Calculated properties

InGa2NpI6 (space group R3)
functional: r2SCAN+U
ΔE_hull: 85 meV/atom
mass density: 4.73 g/cc

Sr3Fe2RhO9 (space group P4/mmm)
functional: r2SCAN+U
bare conduction-electron plasma energy Ep: 3.19 eV
minimum unscreened plasma energy over polarizations: 1.66 eV
solar absorptance of an opaque sample: 63 %
daylight transmission at 10 nm thickness: 58 %
hyperbolic bandwidth: 0.11 eV
average imaginary part of the interband relative permittivity (800–2500 nm): 7.2

Sr3Ga2P4 (space group C2/c), self-trapped hole
functional: DFT-r2SCAN
remark: no self-trapped carrier was found
polaron self-trapping energy: 0.00 eV

monoclinic Cs3TlSe3 (space group C2/m, no. 12)
functional: r2SCAN+rVV10
ΔE_hull: 6 meV/atom
cohesive energy (E_coh): 2.95 eV atom⁻¹
mass density: 4.81 g/cc
formation energy with SOC: -1.119 eV atom⁻¹

rock-salt caesium fluoride (space group Fm-3m, no. 225), uniaxial strain ∥ [001]: +1.6%
functional: WC
hole effective mass mh* harmonically averaged over directions: 1.846 m_e
energy difference ΔE with respect to the unstrained lattice: 0.686 meV/atom
uniaxial stress (tension positive): 0.579 GPa

monoclinic CuVO3 (space group Cm, no. 8)
functional: DFT-r2SCAN
elastic tensor component C46: -10.0 GPa

monoclinic RbPbTaO4 (space group P2_1/m, no. 11)
functional: DFT-r2SCAN
bandgap (r2SCAN, SOC not included): 4.03 eV

tetragonal Y4Ni3Ga16 (space group P4/mmm, no. 123)
functional: DFT-r2SCAN
density of states at the Fermi level: 0.30 per eV per atom

hexagonal Hf6PdSn2 (space group P-62m, no. 189)
functional: DFT-r2SCAN
resistivity–mean free path product along the worst axis: 53.4 ×10⁻¹⁶ Ω m²

orthorhombic NiInO3 (space group Pnma, no. 62)
functional: r2SCAN+U
net spin moment: 0.2 μB/atom

tetragonal MgAg2Zn (space group I-4m2, no. 119)
functional: DFT-r2SCAN
spectral reflectance R(λ) at 450 nm: 77 %
spectral reflectance R(λ) at 550 nm: 70 %
spectral reflectance R(λ) at 633 nm: 76 %
spectral reflectance R(λ) at 650 nm: 77 %

Ag6SnF12 (space group R-3)
functional: DFT-r2SCAN
mean Bader effective charge QB of Ag: 0.98 e
mean Bader effective charge QB of Sn: 2.82 e
mean Bader effective charge QB of F: -0.72 e

double perovskite strontium yttrium tantalate, F_{O} center, Wyck. 4e, frac. coords [0.18, 0.02, 0.27]
functional: r2SCAN with HSE06 band edges
remark: further charges may be stable
free-to-bound emission linewidth at 300 K (hole capture in charge state 0): 0.71 eV

tetragonal CeMn2Si2 (space group I4/mmm, no. 139)
functional: DFT-r2SCAN
interband imaginary permittivity ε″ at 3 eV: 13
interband imaginary permittivity ε″ at 5 eV: 11

tetragonal K3MgBr5 (space group I4/mcm, no. 140)
functional: DFT-HSE06
calculated minimum direct energy gap: 4.97 eV
calculated Eg (with SOC): 4.74 eV

monoclinic La2BiV3O12 (space group C2/c, no. 15)
functional: DFT-r2SCAN
average volume per atom: 13 Å³/atom

orthorhombic Ta3Rh3Pd2 (space group Pmmm, no. 47)
functional: DFT-r2SCAN
mean Bader effective charge QB of Ta: 1.21 e
mean Bader effective charge QB of Rh: -0.70 e
mean Bader effective charge QB of Pd: -0.76 e

hexagonal La3SbN (space group P6_3/mmc, no. 194)
functional: r2SCAN+rVV10
net spin moment: 0.1 μB/atom

RbLiO2 (space group C2/m)
functional: DFT-r2SCAN
electron self-trapping energy: 2.23 eV
self-trapped electron level depth: 3.73 eV

Zr4Ti2Ge3 (space group Amm2)
functional: DFT-PBEsol
mean density of states in a window of roughly ±0.4 eV centred on EF: 0.775 states/eV per atom
ΔE_mix vs. P-62m Zr2Ge and P-62m Ti2Ge: 113.3 meV/atom

monoclinic CuTaNbTe4 (space group Pm, no. 6)
functional: DFT-r2SCAN
elastic tensor component C11: 128 GPa
elastic tensor component C12: 37.0 GPa
elastic tensor component C13: 32.7 GPa
elastic tensor component C22: 87.9 GPa
elastic tensor component C23: 47.5 GPa
elastic tensor component C33: 114 GPa

monoclinic C4H8N2O3 (space group P2_1, no. 4)
functional: r2SCAN+rVV10
ΔE_hull: 95 meV/atom
cohesive energy (E_coh): 4.55 eV atom⁻¹
mass density: 1.66 g/cc

tetragonal Mn5Ir4 (space group I4/mmm, no. 139), P = 12 GPa
functional: DFT-r2SCAN
remark: not the ground state
net spin moment: 0.8 μB/atom

VFe3Se4 (space group P-43m)
functional: DFT-PBEsol
mass density: 5.492 g/cc
average distance from each atom to its closest neighbor: 2.378 Å
cell parameter a: 5.446 Å
mean Fe-site bond distance (CN = 4): 2.374 Å